{"formula": "Ca3Al2As4", "sg": "C2/c", "xc": "r2SCAN meta-GGA", "vibrational entropy (50 K) [J/(mol K)]": 27.0, "vibrational entropy (100 K) [J/(mol K)]": 93.6, "vibrational entropy (200 K) [J/(mol K)]": 207.9, "vibrational entropy (298 K) [J/(mol K)]": 288.0, "vibrational entropy (600 K) [J/(mol K)]": 438.3, "vibrational entropy (1000 K) [J/(mol K)]": 551.7}
{"formula": "La4N2S3", "sg": "Pnnm", "xc": "r2SCAN meta-GGA", "vibrational entropy (50 K) [J/(mol K)]": 27.9, "vibrational entropy (100 K) [J/(mol K)]": 89.1, "vibrational entropy (200 K) [J/(mol K)]": 196.2, "vibrational entropy (298 K) [J/(mol K)]": 273.6, "vibrational entropy (600 K) [J/(mol K)]": 421.2, "vibrational entropy (1000 K) [J/(mol K)]": 533.7}
{"formula": "Li2CeN2", "sg": "P-3m1", "xc": "r2SCAN meta-GGA", "vibrational entropy (50 K) [J/(mol K)]": 5.0, "vibrational entropy (100 K) [J/(mol K)]": 20.0, "vibrational entropy (200 K) [J/(mol K)]": 59.0, "vibrational entropy (298 K) [J/(mol K)]": 94.5, "vibrational entropy (600 K) [J/(mol K)]": 171.5, "vibrational entropy (1000 K) [J/(mol K)]": 232.5}
{"formula": "C49 TiSi2", "sg": "Cmcm", "xc": "r2SCAN meta-GGA", "vibrational entropy (50 K) [J/(mol K)]": 1.2, "vibrational entropy (100 K) [J/(mol K)]": 9.3, "vibrational entropy (200 K) [J/(mol K)]": 35.4, "vibrational entropy (298 K) [J/(mol K)]": 58.5, "vibrational entropy (600 K) [J/(mol K)]": 106.2, "vibrational entropy (1000 K) [J/(mol K)]": 143.4, "observed": "TiSi2 (Fddd): standard entropy = 61.1 J/(mol K) (298.15 K)"}
{"formula": "Ba3MnHf2O9", "sg": "P-3m1", "xc": "r²SCAN+U", "vibrational entropy (50 K) [J/(mol K)]": 22, "vibrational entropy (100 K) [J/(mol K)]": 90, "vibrational entropy (200 K) [J/(mol K)]": 228, "vibrational entropy (298 K) [J/(mol K)]": 340, "vibrational entropy (600 K) [J/(mol K)]": 574, "vibrational entropy (1000 K) [J/(mol K)]": 759}
{"formula": "defect chalcopyrite ZnAl2Se4", "xc": "r2SCAN meta-GGA", "vibrational entropy (50 K) [J/(mol K)]": 26.6, "vibrational entropy (100 K) [J/(mol K)]": 79.1, "vibrational entropy (200 K) [J/(mol K)]": 164.5, "vibrational entropy (298 K) [J/(mol K)]": 225.4, "vibrational entropy (600 K) [J/(mol K)]": 340.9, "vibrational entropy (1000 K) [J/(mol K)]": 429.1}
{"formula": "La2Zr2O7", "sg": "Fd-3m", "xc": "r2SCAN meta-GGA", "vibrational entropy (50 K) [J/(mol K)]": 19, "vibrational entropy (100 K) [J/(mol K)]": 66, "vibrational entropy (200 K) [J/(mol K)]": 165, "vibrational entropy (298 K) [J/(mol K)]": 246, "vibrational entropy (600 K) [J/(mol K)]": 417, "vibrational entropy (1000 K) [J/(mol K)]": 551}
{"formula": "Zn2TeSe", "sg": "Cm", "xc": "r²SCAN+rVV10", "vibrational entropy (50 K) [J/(mol K)]": 23.2, "vibrational entropy (100 K) [J/(mol K)]": 60.4, "vibrational entropy (200 K) [J/(mol K)]": 116.8, "vibrational entropy (298 K) [J/(mol K)]": 154.0, "vibrational entropy (600 K) [J/(mol K)]": 222.0, "vibrational entropy (1000 K) [J/(mol K)]": 272.8}
{"formula": "double perovskite Sr2ErRuO6", "xc": "r2SCAN meta-GGA", "vibrational entropy (50 K) [J/(mol K)]": 18, "vibrational entropy (100 K) [J/(mol K)]": 65, "vibrational entropy (200 K) [J/(mol K)]": 158, "vibrational entropy (298 K) [J/(mol K)]": 233, "vibrational entropy (600 K) [J/(mol K)]": 387, "vibrational entropy (1000 K) [J/(mol K)]": 510}
{"formula": "LaYCu2O2S2", "sg": "P4mm", "xc": "r2SCAN meta-GGA", "vibrational entropy (50 K) [J/(mol K)]": 30.4, "vibrational entropy (100 K) [J/(mol K)]": 85.6, "vibrational entropy (200 K) [J/(mol K)]": 178.4, "vibrational entropy (298 K) [J/(mol K)]": 245.6, "vibrational entropy (600 K) [J/(mol K)]": 376.0, "vibrational entropy (1000 K) [J/(mol K)]": 476.0}
{"formula": "NiIr2F9", "sg": "P321", "xc": "r²SCAN+U", "vibrational entropy (50 K) [J/(mol K)]": 25, "vibrational entropy (100 K) [J/(mol K)]": 84, "vibrational entropy (200 K) [J/(mol K)]": 198, "vibrational entropy (298 K) [J/(mol K)]": 289, "vibrational entropy (600 K) [J/(mol K)]": 476, "vibrational entropy (1000 K) [J/(mol K)]": 624}
{"formula": "CuInO(PO4)", "sg": "Pnma", "xc": "r2SCAN meta-GGA", "vibrational entropy (50 K) [J/(mol K)]": 10.4, "vibrational entropy (100 K) [J/(mol K)]": 38.4, "vibrational entropy (200 K) [J/(mol K)]": 96.8, "vibrational entropy (298 K) [J/(mol K)]": 147.2, "vibrational entropy (600 K) [J/(mol K)]": 258.4, "vibrational entropy (1000 K) [J/(mol K)]": 352.8}
{"formula": "BaMnP2O7", "sg": "P21/c", "xc": "r²SCAN+U", "vibrational entropy (50 K) [J/(mol K)]": 20, "vibrational entropy (100 K) [J/(mol K)]": 64, "vibrational entropy (200 K) [J/(mol K)]": 146, "vibrational entropy (298 K) [J/(mol K)]": 212, "vibrational entropy (600 K) [J/(mol K)]": 363, "vibrational entropy (1000 K) [J/(mol K)]": 491}
{"formula": "Mn3PtO8", "sg": "R-3m", "xc": "r²SCAN+U+rVV10", "vibrational entropy (50 K) [J/(mol K)]": 10, "vibrational entropy (100 K) [J/(mol K)]": 35, "vibrational entropy (200 K) [J/(mol K)]": 101, "vibrational entropy (298 K) [J/(mol K)]": 172, "vibrational entropy (600 K) [J/(mol K)]": 342, "vibrational entropy (1000 K) [J/(mol K)]": 486}
{"formula": "LiNd2IrO6", "sg": "P21/c", "xc": "r2SCAN meta-GGA", "vibrational entropy (50 K) [J/(mol K)]": 17, "vibrational entropy (100 K) [J/(mol K)]": 56, "vibrational entropy (200 K) [J/(mol K)]": 139, "vibrational entropy (298 K) [J/(mol K)]": 211, "vibrational entropy (600 K) [J/(mol K)]": 363, "vibrational entropy (1000 K) [J/(mol K)]": 486}
{"formula": "K3GeO3(NH2)", "sg": "P-1", "xc": "r2SCAN meta-GGA", "vibrational entropy (50 K) [J/(mol K)]": 23, "vibrational entropy (100 K) [J/(mol K)]": 74, "vibrational entropy (200 K) [J/(mol K)]": 161, "vibrational entropy (298 K) [J/(mol K)]": 227, "vibrational entropy (600 K) [J/(mol K)]": 363, "vibrational entropy (1000 K) [J/(mol K)]": 475}